Computed values

hexagonal intermetallic CoNi$_{4}$Cu$_{5}$ (space group #187)
functional: EAM (force field)
volume of the conventional unit cell (10 atoms): 115.2 Å³

B2 CsCl
functional: r2SCAN+rVV10
cell volume V: 68.32 Å³
number of formula units Z: 1

tetragonal PbHfO$_{3}$ (lead hafnium oxide) (space group #99)
functional: MACE-MPA-0 (machine-learned potential)
volume of the conventional unit cell: 72.91 Å³
number of atoms in the cell: 5

trigonal intermetallic Y$_{2}$ErAuZn$_{2}$ (space group #164)
functional: HSE06
remark: doubtful
cell volume: 137.6 Å³
number of atoms in the cell: 6
volume per atom: 22.94 Å³

orthorhombic Ta$_{3}$As$_{5}$ (tantalum arsenide) (space group #47)
functional: PET-MAD-S 1.6 (machine-learned potential)
unit-cell volume: 136.6 Å³
number of formula units Z: 1

cubic LiZnSb (lithium zinc antimonide) (space group #216)
functional: LDA
volume of the conventional unit cell: 239.4 Å³
number of formula units Z: 4

cubic intermetallic Y$_{2}$PtAu (space group #225)
functional: r²SCAN
cell volume V: 352.6 Å³
number of atoms in the cell: 16

rhombohedral Sn$_{2}$Te$_{3}$ (tin telluride) (space group #166)
functional: r2SCAN+rVV10
remark: doubtful: it relaxed to a cell whose proportions differ from the given one's by over 8%
unit cell volume (hexagonal axes): 980.6 Å³
number of atoms in the cell: 30

HoEr2CoGe3 (space group C2/m)
functional: PBE
cell volume: 567.3 Å³
number of formula units Z: 4

rhombohedral AgAsSe$_{2}$ (space group #166)
functional: BEEF-vdW
cell volume (hexagonal axes): 272.0 Å³
number of atoms in the cell: 12
volume per atom: 22.67 Å³

monoclinic Zn$_{3}$Sb$_{6}$Se$_{2}$S (space group #8)
functional: LDA
unit cell volume (24 atoms): 639.4 Å³

tetragonal Sr$_{2}$Ca$_{2}$Bi$_{2}$O (strontium calcium bismuth oxide) (space group #139)
functional: r²SCAN
cell volume (14 atoms): 402.4 Å³
volume per atom: 28.74 Å³

C6H6ClN (space group P21/m)
functional: rVV10
unit cell volume (28 atoms): 295.3 Å³

rhombohedral intermetallic Ba$_{2}$FeGa (space group #160)
functional: PBEsol
cell volume (hexagonal axes): 412.9 Å³
number of atoms in the cell: 12

tetragonal intermetallic TiPtCu$_{2}$ (space group #123)
functional: LDA
unit cell volume (Z = 1): 52.24 Å³
volume per atom: 13.06 Å³

orthorhombic MnNiAs (manganese nickel arsenide) (space group #36)
functional: r²SCAN
unit cell volume: 504.7 Å³
number of formula units Z: 12

orthorhombic intermetallic WRh$_{2}$Cu (space group #69)
functional: PET-MAD-S 1.6 (machine-learned potential)
conventional cell volume (16 atoms): 219.3 Å³

rhombohedral BeHg$_{3}$S$_{4}$ (beryllium mercury sulfide) (space group #160)
functional: HSE06
conventional cell volume (hexagonal axes, Z = 3): 551.0 Å³

orthorhombic Y$_{2}$S$_{2}$Se (space group #71)
functional: PBEsol
volume of the unit cell (10 atoms): 267.1 Å³
volume per atom: 26.71 Å³

cubic intermetallic ScMgRhPt (space group #216)
functional: r²SCAN
unit cell volume (Z = 4): 256.0 Å³

tetragonal intermetallic HfPt$_{2}$Cu (space group #139)
functional: r²SCAN
conventional cell volume (Z = 2): 123.6 Å³

orthorhombic intermetallic PtIrNi$_{2}$Al$_{4}$ (space group #25)
functional: MS-B86bl
unit cell volume (8 atoms): 103.7 Å³
volume per atom: 12.96 Å³

orthorhombic Sc$_{4}$GeSi$_{2}$Te (space group #63)
functional: r2SCAN+rVV10
volume of the conventional unit cell (Z = 4): 640.6 Å³

cubic K2MnH6 (space group Fm-3m)
functional: PBEsol
volume of the conventional unit cell: 527.1 Å³
number of atoms in the cell: 36
volume per atom: 14.64 Å³

monoclinic WCdSr$_{2}$O$_{6}$
functional: r²SCAN
unit-cell volume: 273.2 Å³
number of formula units Z: 2

rhombohedral GeBi$_{2}$Te$_{4}$ (space group #166)
functional: rVV10
cell volume V (hexagonal axes, 21 atoms): 712.3 Å³

Cd3Sc3As3SeS2 (space group Cm)
functional: PBE0
unit cell volume (24 atoms): 659.8 Å³

tetragonal intermetallic Ni$_{2}$Pd$_{4}$Pt$_{3}$ (space group #139)
functional: r²SCAN
cell volume: 255.2 Å³
number of atoms in the cell: 18
volume per atom: 14.18 Å³

trigonal RbLiZnF$_{6}$ (rubidium lithium zinc fluoride) (space group #149)
functional: r2SCAN+SOC
cell volume (9 atoms): 138.7 Å³
volume per atom: 15.41 Å³

orthorhombic intermetallic LaCoNiGa$_{5}$ (space group #44)
functional: SG4
conventional cell volume: 262.9 Å³
number of atoms in the cell: 16
volume per atom: 16.43 Å³

trigonal VMoS$_{2}$Se$_{2}$ (space group #156)
functional: BEEF-vdW
unit cell volume (Z = 1): 124.2 Å³
volume per atom: 20.70 Å³

trigonal intermetallic W$_{5}$Mo (space group #164)
functional: EAM (force field)
cell volume (6 atoms): 95.26 Å³